DFT results

Ca4Te3 [R-3m] by r²SCAN+rVV10 -> energy above hull 70 meV/atom, cohesive energy 3.92 eV/atom, states at Fermi level 0.14 per eV per atom, unenhanced Sommerfeld coefficient 2.31 mJ/(mol K²), density 3.73 g/cm³, formation energy with spin-orbit coupling -1.574 eV/atom
tetragonal TiLiAu [No. 107] by PBEsol+DMFT (remark: not the ground state) -> electronic heat capacity coefficient γ 10.581 mJ/(mol K²)
CrCoIr2 [Pmmn] by r2SCAN meta-GGA -> energy above hull 51 meV/atom, cohesive energy 5.75 eV/atom, states at Fermi level 0.55 per eV per atom, unenhanced Sommerfeld coefficient 5.20 mJ/(mol K²), density 15.8 g/cm³, formation energy with spin-orbit coupling -0.137 eV/atom
1T'-molybdenum ditelluride (MoTe2) by r²SCAN+rVV10 -> isochoric heat capacity (50 K) 25.8 J/(mol K), isochoric heat capacity (100 K) 51.3 J/(mol K), isochoric heat capacity (200 K) 67.2 J/(mol K), isochoric heat capacity (298 K) 71.1 J/(mol K), isochoric heat capacity (600 K) 73.8 J/(mol K), isochoric heat capacity (1000 K) 74.4 J/(mol K)
Sr4MgRh [C2/c] by r2SCAN meta-GGA -> energy above hull 82 meV/atom, cohesive energy 2.50 eV/atom, states at Fermi level 0.71 per eV per atom, unenhanced Sommerfeld coefficient 9.96 mJ/(mol K²), density 3.49 g/cm³
Ti3Co4In [R-3m] by r2SCAN meta-GGA -> energy above hull 0.0 meV/atom, cohesive energy 4.78 eV/atom, states at Fermi level 0.29 per eV per atom, unenhanced Sommerfeld coefficient 5.52 mJ/(mol K²), density 7.53 g/cm³
tetragonal Y3Sc2Mg [No. 123] by r2SCAN meta-GGA -> energy above hull 54 meV/atom, cohesive energy 3.67 eV/atom, states at Fermi level 0.75 per eV per atom, unenhanced Sommerfeld coefficient 10.62 mJ/(mol K²), density 3.67 g/cm³
rhombohedral TlLaO3 [No. 148] by a learned potential, harmonic, on a structure that the potential relaxed and DFT didn't -> ratio of the lowest phonon gap's upper edge to its lower (1 if there is no gap) by a learned potential 1, zero-point energy by a learned potential 47.6 meV per atom, vibrational entropy at 298 K by a learned potential 137.0 J/(mol K)
tetragonal Pt2Pd3 [No. 139], ε_biax = +1.5% in the (110) plane, all other strains zero by PBEsol+DMFT -> electronic heat capacity coefficient γ 23.680 mJ/(mol K²)
rhombohedral CaIn2Sb2 [No. 166] by r²SCAN+rVV10 -> energy above hull 0.0 meV/atom, cohesive energy 3.19 eV/atom, states at Fermi level 0.04 per eV per atom, unenhanced Sommerfeld coefficient 0.45 mJ/(mol K²), density 5.37 g/cm³, formation energy with spin-orbit coupling -0.569 eV/atom
orthorhombic Ti3Ni2Ir [No. 65] by r2SCAN meta-GGA -> energy above hull 36 meV/atom, cohesive energy 5.66 eV/atom, states at Fermi level 0.66 per eV per atom, unenhanced Sommerfeld coefficient 9.30 mJ/(mol K²), density 9.02 g/cm³, formation energy with spin-orbit coupling -0.576 eV/atom
orthorhombic Ga2CrSbO8 [No. 65] by r²SCAN+U -> isochoric heat capacity (50 K) 20 J/(mol K), isochoric heat capacity (100 K) 72 J/(mol K), isochoric heat capacity (200 K) 163 J/(mol K), isochoric heat capacity (298 K) 217 J/(mol K), isochoric heat capacity (600 K) 274 J/(mol K), isochoric heat capacity (1000 K) 289 J/(mol K)